First-principles data

With r2SCAN+rVV10, we obtain for Y6PdBr10 [P-1] a Cv(50 K) of 197 J/(mol K), a Cv(100 K) of 328 J/(mol K), a Cv(200 K) of 396 J/(mol K), a Cv(298 K) of 411 J/(mol K), a Cv(600 K) of 420 J/(mol K) and a Cv(1000 K) of 423 J/(mol K). With DFT-r2SCAN, we obtain for half-Heusler MgCuSb an E_above_hull of 0.0 meV/atom, a cohesive energy Ec of 3.05 eV per atom, a density of states at the Fermi energy of 0.11 per eV per atom, a γ_bare of 0.75 mJ/(mol K²), a crystal density of 5.88 g/cm³ and a formation energy with SOC of -0.335 eV per atom. With PBEsol+DMFT, we obtain for Nb2SnReSe8 [Cm] (+2.25% [010] uniaxial strain, lateral dimensions fixed) a γ of 13.64 mJ/(mol K²). With PBEsol+DMFT, we obtain for TaNi7 [P-6m2] a γ of 26.688 mJ/(mol K²). Calculations on MoO2I2 [C2/c] (6 GPa) with PBEsol+DMFT yield a γ of 1.780 mJ/(mol K²). With DFT-r2SCAN, we obtain for Mg8Ir2Bi3 [Cmmm] an E_above_hull of 125 meV/atom, a cohesive energy Ec of 2.90 eV per atom, a density of states at the Fermi energy of 0.34 per eV per atom, a γ_bare of 10.3 mJ/(mol K²), a crystal density of 6.71 g/cm³ and a formation energy with SOC of -0.197 eV per atom. Calculations on VNi15Sb4 [P4/mmm] with DFT-r2SCAN yield an E_above_hull of 42 meV/atom, a cohesive energy Ec of 4.34 eV per atom, a density of states at the Fermi energy of 0.82 per eV per atom, a γ_bare of 38.8 mJ/(mol K²), a crystal density of 9.61 g/cm³ and a formation energy with SOC of -0.102 eV per atom. With PBEsol+DMFT at 600 K with a fixed double counting, we obtain for Zr2Ni3Ga5 [Cmc2_1] a magnetic-ion share of the DMFT DOS at the gap edge where that share is smaller (0 if gapless or if a wide band sets the gap) of 0.00 % and an electronic heat capacity coefficient by DMFT of 9 mJ/(mol K²). Calculations on Ca2Rh3PtSb4 [P-4m2] with DFT-r2SCAN yield an E_above_hull of 87 meV/atom, a cohesive energy Ec of 4.37 eV per atom, a density of states at the Fermi energy of 0.51 per eV per atom, a γ_bare of 11.9 mJ/(mol K²), a crystal density of 8.23 g/cm³ and a formation energy with SOC of -0.722 eV per atom. Calculations on LaCoPdSb2(110) surface [P4/nmm] (film thickness 6.8 Å) with PBEsol+DMFT yield a γ of 13.210 mJ/(mol K²). With PBEsol+DMFT, we obtain for Ru2RhNi2Ga5 [R-3m] (uniaxially strained by -1% along [0001]) a γ of 10.07 mJ/(mol K²). With DFT-r2SCAN, we obtain for Ba2Fe2N3 [Cmce] a cohesive energy Ec of 4.54 eV per atom, a density of states at the Fermi energy of 0.32 per eV per atom, a γ_bare of 5.25 mJ/(mol K²) and a crystal density of 5.57 g/cm³.